Simulation summary

Within HSE, Cd on Ga's site next to interstitial Li in wurtzite GaN (space group P63mc) (remark: shallow levels aren't counted) is found to have a max. stable charge state of 1 e and a lowest stable net charge of 0 e.